HSE06+D3 gives an ultrathin sheet of HSe<sub>2</sub>V a lattice constant a of 3.207 Å and a height between the outermost atoms of 3.332 Å. r²SCAN + spin-orbit coupling gives Al<sub>6</sub>CrHf (P4/mmm, tetragonal) a magnetic anisotropy constant of -0.56 MJ/m³, a magnetic anisotropy energy of -0.45 meV per magnetic atom and a spin magnetisation of 0.29 T. r2SCAN meta-GGA predicts that Ni<sub>3</sub>Pt<sub>4</sub>Zn (I4/mmm, tetragonal) has an absorption of a small sphere in water (400 to 700 nm) of 14 μm²/μm³ and an absorption of a small sphere in water (700 to 1350 nm) of 3.6 μm²/μm³. r2SCAN meta-GGA predicts that BaSrZrSnO6 (F-43m) has a largest electrons' part of the Pockels coefficient of 0.02 pm/V and a refractive index of 2.029. r2SCAN meta-GGA gives Cd<sub>3</sub>Hg<sub>3</sub>S<sub>2</sub>Se<sub>4</sub> (P1, triclinic) a volume of 28.0 Å³/atom. r²SCAN with HSE06 band edges predicts that a Ga vacancy defect in BaGaNdO<sub>4</sub> (P2<sub>1</sub>2<sub>1</sub>2<sub>1</sub>, orthorhombic) (remark: further charges may be stable; 4f levels left out) has a transition level above valence band (-2/-3) of 1.87 eV and a transition level below conduction band (-2/-3) of 3.61 eV. r2SCAN meta-GGA gives La3Ni2Ga (P21/c) a states at the Fermi level per eV per atom of its element (La 5d) of 1.02, a states at the Fermi level per eV per atom of its element (La 4f) of 0.10, a states at the Fermi level per eV per atom of its element (Ni 3d) of 0.46, a states at the Fermi level per eV per atom of its element (Ga 4s) of 0.032 and a states at the Fermi level per eV per atom of its element (Ga 4p) of 0.73. HSE06 hybrid DFT gives a neutral O vacancy defect (site 1 of 3) in a sheet of N<sub>2</sub>O<sub>6</sub>Pd (36 atoms per supercell) a height between the outermost atoms of 4.421 Å, a mean outward shift of the defect site's first shell of neighbours of 0.024 Å and a largest shift of a host atom of 0.133 Å. r²SCAN+rVV10 gives Pr2GeI2 (P-3m1) (remark: 4f levels left out) an energy above hull of 0.0 meV/atom, a density of 5.59 g/cm³ and a formation energy with spin-orbit coupling of -1.424 eV/atom. r2SCAN meta-GGA predicts that Hg<sub>4</sub>S<sub>2</sub>SeTe (I-42m, tetragonal) (using the Cd<sub>4</sub>S<sub>2</sub>SeTe cell parameters) (remark: without LO-TO splitting) has a highest zone-center phonon of 256 cm-1. r²SCAN shifted to the HSE06 gap predicts that CaMgSi (P21/m) has a calculated onset above band gap of 0.59 eV, an onset of direct absorption at 10 per μm of 1.63 eV, a direct absorption at 589 nm of 54 per μm and an efficiency of an ideal solar cell 0.5 μm thick by direct absorption of 8.8 %. r2SCAN meta-GGA gives Ba<sub>3</sub>Lu<sub>4</sub>O<sub>9</sub> (R3, rhombohedral) (for T = 300 K) a frequency below which heat is carried (50%) of 49 cm-1 and a frequency below which heat is carried (90%) of 236 cm-1. DFT (PBEsol) predicts that Ag<sub>5</sub>AuPt<sub>9</sub> (Cm, monoclinic) has a density of 17.78 g/cm³, a mean distance to the nearest neighbour of 2.766 Å, a lattice constant a of 4.796 Å, a lattice constant b of 8.305 Å, a lattice constant c of 11.80 Å and a β of the conventional cell of 97.93 °. r2SCAN meta-GGA gives Pb4MgTiNb2O12 (Pmm2) an electron effective mass of 1.40 m_e. TASK gives tetragonal SiS2 (I-42d) (+2.25% uniaxial strain along [110]) a calculated band gap of 4.37 eV. r2SCAN meta-GGA gives La11Ir4In9 (Cmmm) a states at Fermi level with spin-orbit coupling of 0.66 per eV per atom. HSE06 + spin-orbit coupling predicts that hole carriers in AsGeP (P2<sub>1</sub>, monoclinic) has a Seebeck coefficient at 300 K (doping 1e+18 per cm³) of 510 μV/K, a Seebeck coefficient at 300 K (doping 1e+19 per cm³) of 321 μV/K, a Seebeck coefficient at 300 K (doping 1e+20 per cm³) of 164 μV/K and a Seebeck coefficient at 300 K (doping 1e+21 per cm³) of 50 μV/K. r2SCAN meta-GGA predicts that AgAl<sub>3</sub>Y<sub>2</sub>Zn<sub>4</sub> (P-4m2, tetragonal) (remark: metallic, and in good metals electrons carry most of the heat) has a bulk over shear modulus of 2.08, a longitudinal sound speed of 4.98 km/s, a transverse sound speed of 2.70 km/s, a mean sound speed of 3.01 km/s, a Debye temperature of 339 K and a minimum lattice thermal conductivity of 0.82 W/(m K). r2SCAN meta-GGA gives Pd<sub>4</sub>Zn<sub>3</sub>Zr<sub>2</sub> (C2/m, monoclinic) an electrons per atom (filled shells, Zr 4d) of 3.2, a band centre from the Fermi level (filled shells, Zr 4d) of -2.88 eV, an electrons per atom (filled shells, Pd 4d) of 9.3, a band centre from the Fermi level (filled shells, Pd 4d) of -3.82 eV, an electrons per atom (filled shells, Zn 3d) of 9.9 and a band centre from the Fermi level (filled shells, Zn 3d) of -7.73 eV. r²SCAN+rVV10 shifted to the HSE06 gap predicts that ErHo<sub>2</sub>K<sub>3</sub>Se<sub>6</sub> (C2/m, monoclinic) has a refractive index at 589 nm (perpendicular to the ab plane) of 2.30, a refractive index at 589 nm (along b) of 2.47 and a refractive index at 589 nm (along a) of 2.47. r²SCAN+rVV10 predicts that Ti3NbP5 (R3m) has a formation energy of -0.99 eV/atom. r²SCAN with HSE06 band edges gives interstitial Se in chalcopyrite silver gallium selenide (in the growth environment that most promotes this defect) a formation energy with Fermi level in mid gap of 1.64 eV. r2SCAN meta-GGA predicts that AlCuIrSc (F-43m, cubic) has a nearest neighbours (Ir–Al) of 2.69 Å and a nearest neighbours (Sc–Cu) of 2.69 Å. r²SCAN+rVV10 predicts that NpSe<sub>8</sub>Tl<sub>4</sub>Y<sub>3</sub> (R-3m, rhombohedral) has an energy above hull of 2 meV/atom, a cohesive energy of 4.61 eV/atom, a density of 7.00 g/cm³ and a formation energy with spin-orbit coupling of -1.490 eV/atom. r2SCAN meta-GGA gives As<sub>2</sub>Si<sub>2</sub>Ti<sub>5</sub> (Cmce, orthorhombic) a unscreened plasma energy of free electrons of 1.92 eV, a least unscreened plasma energy over polarisations of 1.58 eV, a lowest plasmon of 19.36 eV, a sunlight absorbed by an opaque piece of 47 %, a daylight through a 10 nm film of 32 % and a width of hyperbolic range of 0.00 eV. r2SCAN meta-GGA predicts that CsCl-type RuSi (Pm-3m) has a superconducting temperature at other mu star (0.10) of 0.00 K and a superconducting temperature at other mu star (0.16) of 0.00 K. r2SCAN meta-GGA gives a crystalline W<sub>3</sub>MoC<sub>4</sub> gate on amorphous ZrO<sub>2</sub> (remark: a learned potential made the glass) a work function of the parted electrode of 4.111 eV and a unrelaxed work of separation of 1.790 J/m². MS0 predicts that MgNiO<sub>6</sub>Sn<sub>2</sub> (R3, rhombohedral) has a magnetic moment of 0.20 μB/atom. r²SCAN+U predicts that F<sub>14</sub>Fe<sub>3</sub>Li<sub>9</sub>O<sub>2</sub> (P-1, triclinic) has a magnetic moment of 0.00 μB/atom. r²SCAN+rVV10 predicts that Ba3Pd2Sb3 (Cmcm) has a reflectance (450 nm) of 35 %, a reflectance (550 nm) of 40 %, a reflectance (633 nm) of 40 % and a reflectance (650 nm) of 41 %. r²SCAN+rVV10 predicts that C14H9ClN2O2S (P-1) has a bulk modulus of 13 GPa. r2SCAN meta-GGA gives CoGePd (P4/nmm, tetragonal) a bulk modulus of 162 GPa.